{"compound": "NiAl₃ in which tin replaces 3 of 24 aluminum atoms", "method": "r2SCAN", "remark": "it fails the test of stability", "volume change on formation from the elements [%]": -4.11, "formation enthalpy [eV/atom]": -0.347, "energy with respect to the most stable combination of other phases [eV/atom]": 0.063}